{"compound": "chalcopyrite lithium indium telluride", "space_group": "I-42d, no. 122", "method": "HSE06", "E (HSE06) [GPa]": 32, "shear modulus (HSE06) [GPa]": 12, "bulk modulus (K) [GPa]": 26.3}